Simulation summary

Al4AuNi2Co (R-3m) / r²SCAN / asymmetry parameter η of the Co EFG tensor 0.00 / nickel electric field gradient (V_zz) 1.00 ×10²¹ V/m² / asymmetry parameter η of the Ni EFG tensor 0.00
Ni3BaP3 (Pm-3n) / r²SCAN / asymmetry parameter η of the P EFG tensor 0.00
Pt8Hf (I4/mmm) / r²SCAN / asymmetry parameter η of the Hf EFG tensor 0.00
Hf2AuAl3 (R-3m) / r²SCAN / asymmetry parameter η of the Hf EFG tensor 0.00 / aluminum electric field gradient (V_zz) 0.90 ×10²¹ V/m² / asymmetry parameter η of the Al EFG tensor 0.05
cubic spinel zinc indate / r²SCAN / asymmetry parameter η of the O EFG tensor 0.00 / absolute value of eQV_zz/h at the oxygen nucleus 2.18 MHz / highest O NQR frequency 0.655 MHz
Al2AuTa (P4/mmm) / r²SCAN / asymmetry parameter η of the Ta EFG tensor 0.00 / aluminum electric field gradient (V_zz) 3.19 ×10²¹ V/m² / asymmetry parameter η of the Al EFG tensor 0.07
PtLa2Sr (R-3m) / r²SCAN / asymmetry parameter η of the Sr EFG tensor 0.00 / asymmetry parameter η of the La EFG tensor 0.00
Mn2AgTe4 (Fd-3m) / r²SCAN+rVV10 / asymmetry parameter η of the Te EFG tensor 0.00
TaW4Ir5 (P4/mmm) / r²SCAN / asymmetry parameter η of the Ta EFG tensor 0.00
Ti4GeN2S (P-6m2) / r²SCAN / asymmetry parameter η of the S EFG tensor 0.00 / absolute value of eQV_zz/h at the sulfur nucleus 5.48 MHz / highest S NQR frequency 2.74 MHz
CuPdLa4 (P4/mcc) / r²SCAN / asymmetry parameter η of the Cu EFG tensor 0.00
AuTi2HfC (P4/mmm) / r²SCAN / asymmetry parameter η of the Hf EFG tensor 0.00 / titanium electric field gradient (V_zz) -12.6 ×10²¹ V/m² / asymmetry parameter η of the Ti EFG tensor 0.01
La8RuRhPt2 (P2/m) / r²SCAN / asymmetry parameter η of the Ru EFG tensor 1 / absolute value of eQV_zz/h at the ruthenium nucleus 92.7 MHz / highest Ru NQR frequency 24.5 MHz / rhodium electric field gradient (V_zz) 9.21 ×10²¹ V/m² / asymmetry parameter η of the Rh EFG tensor 0.84
Al3PdIr2Hf3 (P-62m) / r²SCAN / asymmetry parameter η of the Hf EFG tensor 0.02 / palladium electric field gradient (V_zz) 9.33 ×10²¹ V/m² / asymmetry parameter η of the Pd EFG tensor 0.00
InHfIr2 (I4/mmm) / r²SCAN / asymmetry parameter η of the Hf EFG tensor 0.00 / indium electric field gradient (V_zz) 1.19 ×10²¹ V/m² / asymmetry parameter η of the In EFG tensor 0.00
Gd2BaO4 (Fd-3m) / r²SCAN / asymmetry parameter η of the O EFG tensor 0.01 / absolute value of eQV_zz/h at the oxygen nucleus 1.30 MHz / highest O NQR frequency 0.391 MHz